Calculated properties

Sc5Co2Ag in I4/mcm; DFT-r2SCAN; number of electrons per f.u. not assigned to any atom: 0.05
Ba6Ag2O in P21/c; DFT-r2SCAN; number of electrons per f.u. not assigned to any atom: 0.10
Ba6As3O in Cmc21; r2SCAN+rVV10; number of electrons per f.u. not assigned to any atom: 0.10
Y3Sc2 in R-3m; DFT-r2SCAN; number of electrons per f.u. not assigned to any atom: 0.41
La6Mg23Ru in Fm-3m; DFT-r2SCAN; number of electrons per f.u. not assigned to any atom: 1.08
La3Mg2Pd3 in P63/mcm; DFT-r2SCAN; number of electrons per f.u. not assigned to any atom: 0.13
Y5Cu in C2/m; DFT-r2SCAN; number of electrons per f.u. not assigned to any atom: 0.43
Sc3Co6Si2 in Im-3m; DFT-r2SCAN; number of electrons per f.u. not assigned to any atom: 0.27
HfZrAg3 in P4/nmm; DFT-r2SCAN; number of electrons per f.u. not assigned to any atom: 0.05
YMg11Pd in C2/m; DFT-r2SCAN; number of electrons per f.u. not assigned to any atom: 4.09
Sc2NbC2 in R-3m; DFT-r2SCAN; number of electrons per f.u. not assigned to any atom: 0.13
La12Co6Sb in Im-3; DFT-r2SCAN; number of electrons per f.u. not assigned to any atom: 0.61
Sc4CuAg in F-43m; DFT-r2SCAN; number of electrons per f.u. not assigned to any atom: 0.66
Ca9Al4 in I4/m; DFT-r2SCAN; number of electrons per f.u. not assigned to any atom: 0.35
Mg6GaAl in Amm2; DFT-r2SCAN; number of electrons per f.u. not assigned to any atom: 2.22
Ba6TeSe4 in Cmcm; r2SCAN+rVV10; number of electrons per f.u. not assigned to any atom: 0.23